{"formula": "cristobalite-type BAsO₄", "sg": "I4̄, #82", "xc": "r2SCAN", "cell volume V [Å³]": 137.0, "number of formula units Z": 2}